First-principles data

[HSE06 (on a learned potential's structures, which DFT didn't relax again where its forces were small, with any size correction from that potential's own relaxations, and in HSE06's lattice)] Al₄ZrO₈ (C2/m, No. 12): lowest barrier to long-range interstitial Cu migration with the HSE06 hybrid functional = 0.097 eV